{"compound": "ScTiNi5Pd", "space_group": "P4/mmm", "method": "r²SCAN", "volume of the unit cell [Å³]": 99.96, "number of atoms in the cell": 8}
{"compound": "Mg3ZnO4", "space_group": "Imm2", "method": "BEEF-vdW", "volume of the unit cell [Å³]": 185.4, "number of formula units Z": 2}
{"compound": "LiS", "space_group": "F-43m", "method": "GGA-PBEsol", "volume of the unit cell (8 atoms) [Å³]": 160.5}
{"compound": "ordered AcY2O4I0.5Br0.5", "space_group": "I4/mmm", "method": "MACE-MPA-0+D3(BJ) (machine-learned potential)", "unit cell volume (32 atoms) [Å³]": 599.9}